Mo2CAl (space group No. 187) by DFT-r2SCAN -> lowest Γ-point phonon frequency excluding acoustic modes (imaginary reported as negative) 181.6 cm⁻¹, basal-plane ρe-ph at 300 K 21.37 μΩ-cm, ρc (phonon-limited, 300 K) 99.44 μΩ-cm, EPC constant λ 0.552, mean free path le of conduction electrons at 300 K 4.352 nm
NiTe (space group P63/mmc), on the lattice of PdTe by DFT (LDA) -> lowest Γ-point phonon frequency excluding acoustic modes (imaginary reported as negative) 42.00 cm⁻¹
zinc blende aluminum monophosphide (space group No. 216), -1% uniaxial strain along [111] by DFT-PBEsol -> lowest Γ-point phonon frequency excluding acoustic modes (imaginary reported as negative) 437.0 cm⁻¹, average κL at 300 K 85.33 W/m-K, lattice thermal conductivity perpendicular to the c axis at 300 K 86.14 W/m-K, mean κ_lat of the monoisotopic crystal at T = 300 K 85.33 W/m-K; vs measured: unstrained AlP (F-43m): thermal conductivity 0.9 W/(cm K), or 90 W/(m K) (300 K); unstrained AlP (sphalerite, F-43m): thermal conductivity 92 W/(m K) (300 K)
TiVC2 (space group P4/mmm) by DFT-PBEsol -> lowest Γ-point phonon frequency excluding acoustic modes (imaginary reported as negative) 292.2 cm⁻¹, basal-plane ρe-ph at 300 K 33.66 μΩ-cm, ρc (phonon-limited, 300 K) 20.52 μΩ-cm, EPC constant λ 0.692, mean free path le of conduction electrons at 300 K 4.327 nm
SbAuPdSn (space group No. 156) by DFT-r2SCAN -> lowest Γ-point phonon frequency excluding acoustic modes (imaginary reported as negative) 61.95 cm⁻¹
LiBGeO4 (space group No. 82), at 1.5 GPa by DFT-PBEsol -> lowest Γ-point phonon frequency excluding acoustic modes (imaginary reported as negative) 232.9 cm⁻¹, average κL at 300 K 21.18 W/m-K, lattice thermal conductivity perpendicular to the c axis at 300 K 21.31 W/m-K, c-axis lattice thermal conductivity at 300 K 20.94 W/m-K, mean κ_lat of the monoisotopic crystal at T = 300 K 22.03 W/m-K
HfZr3Al2C2 (space group No. 156) by PET-OMat-S (machine-learned potential) -> lowest Γ-point phonon frequency excluding acoustic modes (imaginary reported as negative) 58.96 cm⁻¹
RbK5Br6 (space group No. 12) by MACE-MPA-0+D3(BJ) (machine-learned potential) -> lowest Γ-point phonon frequency excluding acoustic modes (imaginary reported as negative) 52.39 cm⁻¹
LiGaSb (space group No. 194) by PET-OMAD-S (machine-learned potential) -> lowest Γ-point phonon frequency excluding acoustic modes (imaginary reported as negative) 61.80 cm⁻¹
NbW2 (space group No. 139) by DFT-PBEsol -> lowest Γ-point phonon frequency excluding acoustic modes (imaginary reported as negative) 158.1 cm⁻¹, basal-plane ρe-ph at 300 K 3.211 μΩ-cm, ρc (phonon-limited, 300 K) 3.850 μΩ-cm, EPC constant λ 0.164, mean free path le of conduction electrons at 300 K 28.65 nm
gamma-titanium monoaluminide, -1.5% biaxial strain in the (001) plane by revPBE -> lowest Γ-point phonon frequency excluding acoustic modes (imaginary reported as negative) 258.9 cm⁻¹
Mg2SiS4 (space group No. 227) by DFT-PBEsol -> lowest Γ-point phonon frequency excluding acoustic modes (imaginary reported as negative) 101.8 cm⁻¹, average κL at 300 K 8.976 W/m-K, mean κ_lat of the monoisotopic crystal at T = 300 K 9.074 W/m-K
TiNbCu2 (space group No. 187) by DFT-PBEsol -> lowest Γ-point phonon frequency excluding acoustic modes (imaginary reported as negative) 75.08 cm⁻¹
ordered Sc0.5Al0.5N (space group No. 166) by DFT-PBEsol -> lowest Γ-point phonon frequency excluding acoustic modes (imaginary reported as negative) 217.3 cm⁻¹, average κL at 300 K 25.13 W/m-K, lattice thermal conductivity perpendicular to the c axis at 300 K 25.20 W/m-K, c-axis lattice thermal conductivity at 300 K 25.00 W/m-K, mean κ_lat of the monoisotopic crystal at T = 300 K 25.14 W/m-K
CaF2-type PtGa2, +2.25% shear strain between [110] and [001] by DFT-PBE -> lowest Γ-point phonon frequency excluding acoustic modes (imaginary reported as negative) 153.1 cm⁻¹
Pd2Si (dipalladium silicide) (space group No. 225) by DFT (LDA) -> lowest Γ-point phonon frequency excluding acoustic modes (imaginary reported as negative) 199.2 cm⁻¹